Calculated properties

tetragonal Ti<sub>5</sub>Si<sub>4</sub> (001)/tetragonal HgCdTe<sub>2</sub> (001) [zincblende (100)] interface by r2SCAN+rVV10 (remark: this method failed a lab check: work of separation) -> W<sub>sep</sub> 1.61 J/m2
tetragonal IrO<sub>2</sub> (110)/orthorhombic Cu<sub>2</sub>ZnSiS<sub>4</sub> (110) interface by r2SCAN+rVV10 -> shortest interfacial contact distance 1.91 angstrom, interface dipole barrier 1.07 eV
LiFe<sub>2</sub>O<sub>3</sub> [No. 52] by r2SCAN+U -> largest altermagnetic band splitting 1.29 eV, avg. altermagnetic splitting ΔE<sub>avg</sub> 0.385 eV, energy of the lowest non-altermagnetic order relative to the lowest altermagnetic order 14.7 meV per magnetic atom
Na<sub>2</sub>CdSnSe<sub>2</sub>S<sub>2</sub> [No. 5] by r2SCAN+rVV10 -> computed smallest valence-to-conduction band separation at the same k-point 1.95 eV, computed band-gap energy (incl. SOC) 1.85 eV
Sn (100) on rutile-structured TiO<sub>2</sub> (100) by r2SCAN+rVV10 -> metal–substrate distance 2.51 angstrom
Ca<sub>2</sub>Au<sub>3</sub>InGe<sub>4</sub> [No. 115] by r²SCAN -> unsigned quadrupole coupling constant (QCC) of In 141 MHz, highest In NQR frequency 23.5 MHz
Rb<sub>2</sub>SnZn<sub>2</sub>Te<sub>4</sub> [No. 12] by r²SCAN -> unit-cell edge length a 16.93 angstrom, unit-cell edge length b 4.497 angstrom, unit cell dimension c 8.687 angstrom, density 4.972 g/cm³, ⟨d<sub>NN</sub>⟩ 2.943 angstrom, lattice parameter β (conventional cell) 109.9 °
CdAl2Sb2Te [P3m1] by r2SCAN+rVV10 -> density 4.84 g/cm³, energy relative to competing phases 14 meV atom⁻¹, energy of cohesion 3.12 eV/atom